Computed values

* NaS₂ (disodium tetrasulfide) [I4̄2d, No. 122], As incorporated on the S sublattice (As_S), 16e site, x = 0.12, y = 0.65, z = 0.65, in the growth limit that most favours the defect: r2SCAN with HSE06 band edges defect formation energy of the +1 charge state for E_F at the valence band edge 0.73 eV, defect formation energy of the 0 charge state for E_F at the valence band edge 1.54 eV, defect formation energy of the -1 charge state for E_F at the valence band edge 3.28 eV
* La2(SeO3)3 [Pnma], Y on La's site, in the growth that favours it most: r2SCAN with HSE06 band edges (remark: further charges may be stable) defect formation energy of the 0 charge state for E_F at the valence band edge 0.48 eV
* CuTiPSe₅ [P1̄, No. 2], missing Se atom (V_Se), Wyckoff 2i, x = 0.09, y = 0.08, z = 0.29, growth conditions giving the defect its lowest formation energy: r2SCAN+rVV10 with HSE06 band edges (remark: further charges may be stable) defect formation energy of the 0 charge state for E_F at the valence band edge 0.72 eV
* barium tin telluride Ba₅SnTe₆ [C2/m, No. 12], missing Sn atom (V_Sn), optimal growth conditions for forming the defect: r2SCAN+rVV10 with HSE06 band edges defect formation energy of the +4 charge state for E_F at the valence band edge 1.03 eV, defect formation energy of the +3 charge state for E_F at the valence band edge 1.14 eV, defect formation energy of the +2 charge state for E_F at the valence band edge 1.29 eV, defect formation energy of the -2 charge state for E_F at the valence band edge 3.09 eV
* Janus SnSeS, missing Sn atom (V_Sn), optimal growth conditions for forming the defect: r2SCAN+rVV10 with HSE06 band edges defect formation energy of the -2 charge state for E_F at the valence band edge 5.27 eV, defect formation energy of the -3 charge state for E_F at the valence band edge 7.31 eV
* barium bismuth tantalum oxide Ba₂BiTaO₆ [C2/m, No. 12], missing O atom (V_O), 8j site at (0.03, 0.27, 0.31), most favorable growth conditions for the defect: r2SCAN with HSE06 band edges (remark: further charges may be stable; The perfect crystal gains by a distortion that a defect or a carrier set off in another calculation, so it is probably unstable at 0 K, and these numbers are for the undistorted form) defect formation energy of the +2 charge state for E_F at the valence band edge -1.87 eV, defect formation energy of the +1 charge state for E_F at the valence band edge 0.47 eV, defect formation energy of the 0 charge state for E_F at the valence band edge 2.46 eV
* w-boron nitride [P6₃mc, No. 186], Si incorporated on the N sublattice (Si_N), optimal growth conditions for forming the defect: r2SCAN with HSE06 band edges (remark: further charges may be stable) defect formation energy of the 0 charge state for E_F at the valence band edge 9.75 eV, defect formation energy of the -1 charge state for E_F at the valence band edge 12.72 eV
* LaAs₂ (lanthanum diarsenide) [Cc, No. 9], C incorporated on the As sublattice (C_As), under growth conditions most conducive to the defect, on the 4a site at (0.2, 0.38, 0.1): r2SCAN with HSE06 band edges defect formation energy of the -1 charge state for E_F at the valence band edge 4.33 eV
* BaZnPF [P4/nmm, No. 129], H interstitial defect (Hᵢ), optimal growth conditions for forming the defect: r2SCAN with HSE06 band edges defect formation energy of the +1 charge state for E_F at the valence band edge 0.47 eV, defect formation energy of the 0 charge state for E_F at the valence band edge 1.68 eV, defect formation energy of the -1 charge state for E_F at the valence band edge 3.48 eV
* kyanite (Al₂SiO₅) [P1̄, No. 2], Mg incorporated on the Al sublattice (Mg_Al), Wyckoff 2i, x = 0.45, y = 0.7, z = 0.7, growth conditions giving the defect its lowest formation energy: r2SCAN with HSE06 band edges (remark: further charges may be stable) defect formation energy of the +1 charge state for E_F at the valence band edge 2.82 eV, defect formation energy of the 0 charge state for E_F at the valence band edge 1.84 eV, defect formation energy of the -1 charge state for E_F at the valence band edge 3.34 eV
* ordered Ba₀.₇₅Sr₀.₂₅O [Cmmm, No. 65], O self-interstitial (Oᵢ), optimal growth conditions for forming the defect: r2SCAN with HSE06 band edges (remark: further charges may be stable) defect formation energy of the 0 charge state for E_F at the valence band edge 0.83 eV, defect formation energy of the -1 charge state for E_F at the valence band edge 3.37 eV, defect formation energy of the -2 charge state for E_F at the valence band edge 4.97 eV
* ordered AlSb₀.₁₂₅As₀.₈₇₅ [F4̄3m, No. 216], missing Al atom (V_Al), 16e site, x = 0.13, y = 0.13, z = 0.13, in the growth limit that most favours the defect: r2SCAN with HSE06 band edges (remark: further charges may be stable) defect formation energy of the -3 charge state for E_F at the valence band edge 6.53 eV
* Zn₄B₆O₁₃ [I4̄3m, No. 217], missing B atom (V_B), optimal growth conditions for forming the defect: r2SCAN with HSE06 band edges defect formation energy of the +1 charge state for E_F at the valence band edge 4.33 eV, defect formation energy of the 0 charge state for E_F at the valence band edge 6.16 eV, defect formation energy of the -1 charge state for E_F at the valence band edge 8.53 eV, defect formation energy of the -2 charge state for E_F at the valence band edge 11.40 eV, defect formation energy of the -3 charge state for E_F at the valence band edge 15.22 eV
* magnesium aluminum sulfide Mg₂Al₂S₅ [P3̄m1, No. 164], Sc incorporated on the Mg sublattice (Sc_Mg), optimal growth conditions for forming the defect: r2SCAN+rVV10 with HSE06 band edges defect formation energy of the +1 charge state for E_F at the valence band edge -2.19 eV
* Li2C6H4O8S2·2H2O [P-1], Cl on O's site, site 2i at 0.11 0.86 0.65, in equilibrium with the phases into which the crystal would decompose: r2SCAN+rVV10 with HSE06 band edges defect formation energy of the +1 charge state for E_F at the valence band edge 0.32 eV, defect formation energy of the 0 charge state for E_F at the valence band edge 2.40 eV, defect formation energy of the -1 charge state for E_F at the valence band edge 5.27 eV
* BaZnAsF [P4/nmm, No. 129], La incorporated on the Ba sublattice (La_Ba), optimal growth conditions for forming the defect: r2SCAN with HSE06 band edges defect formation energy of the +1 charge state for E_F at the valence band edge -0.80 eV, defect formation energy of the 0 charge state for E_F at the valence band edge 0.20 eV
* CsCdAsSe3 [P21/c], Ba on Cs's site, in the growth that favours it most: r2SCAN+rVV10 with HSE06 band edges defect formation energy of the +1 charge state for E_F at the valence band edge -0.11 eV, defect formation energy of the 0 charge state for E_F at the valence band edge 1.63 eV, defect formation energy of the -1 charge state for E_F at the valence band edge 2.96 eV
* lutetium yttrium oxide LuY₃O₆ [C2, No. 5], O self-interstitial (Oᵢ), optimal growth conditions for forming the defect: r2SCAN with HSE06 band edges defect formation energy of the 0 charge state for E_F at the valence band edge 2.04 eV, defect formation energy of the -1 charge state for E_F at the valence band edge 4.16 eV, defect formation energy of the -2 charge state for E_F at the valence band edge 5.92 eV
* scheelite LuNbO4 [I41/a], interstitial O, in the growth that favours it most: r2SCAN with HSE06 band edges defect formation energy of the +2 charge state for E_F at the valence band edge 1.06 eV, defect formation energy of the +1 charge state for E_F at the valence band edge 1.86 eV, defect formation energy of the 0 charge state for E_F at the valence band edge 2.85 eV, defect formation energy of the -1 charge state for E_F at the valence band edge 5.51 eV, defect formation energy of the -2 charge state for E_F at the valence band edge 7.94 eV
* defect chalcopyrite zinc gallium sulfide, S antisite on the Zn site (S_Zn), optimal growth conditions for forming the defect: r2SCAN with HSE06 band edges (remark: further charges may be stable) defect formation energy of the +4 charge state for E_F at the valence band edge 1.03 eV, defect formation energy of the +3 charge state for E_F at the valence band edge 0.67 eV, defect formation energy of the +2 charge state for E_F at the valence band edge 0.87 eV, defect formation energy of the +1 charge state for E_F at the valence band edge 1.07 eV, defect formation energy of the 0 charge state for E_F at the valence band edge 1.93 eV, defect formation energy of the -1 charge state for E_F at the valence band edge 4.07 eV
* calcium bismuth oxide CaBi₂O₄ [C2/m, No. 12], H interstitial defect (Hᵢ), optimal growth conditions for forming the defect: r2SCAN with HSE06 band edges (remark: further charges may be stable) defect formation energy of the +1 charge state for E_F at the valence band edge -1.55 eV, defect formation energy of the 0 charge state for E_F at the valence band edge 1.15 eV, defect formation energy of the -1 charge state for E_F at the valence band edge 4.19 eV
* gallium aluminum nitride GaAl₂N₃ [Cc, No. 9], missing Al atom (V_Al), under growth conditions most conducive to the defect, on the 4a site at (0, 0.25, 0.5): r2SCAN with HSE06 band edges defect formation energy of the +2 charge state for E_F at the valence band edge 5.72 eV, defect formation energy of the -2 charge state for E_F at the valence band edge 11.99 eV, defect formation energy of the -3 charge state for E_F at the valence band edge 15.38 eV
* Mg₂AsN₃ [Cmc2₁, No. 36], As antisite on the Mg site (As_Mg), reservoirs: phases into which the host would decompose: r2SCAN with HSE06 band edges (remark: further charges may be stable) defect formation energy of the +3 charge state for E_F at the valence band edge -1.16 eV, defect formation energy of the +2 charge state for E_F at the valence band edge 0.20 eV, defect formation energy of the +1 charge state for E_F at the valence band edge 1.37 eV, defect formation energy of the 0 charge state for E_F at the valence band edge 4.47 eV, defect formation energy of the -1 charge state for E_F at the valence band edge 7.64 eV
* Au2(SeO3)2(SeO4) [Cmc21], S on O's site, site 8b at 0.08 0.04 0.18, in equilibrium with the phases into which the crystal would decompose: r2SCAN+rVV10 with HSE06 band edges defect formation energy of the +1 charge state for E_F at the valence band edge 5.92 eV, defect formation energy of the 0 charge state for E_F at the valence band edge 6.81 eV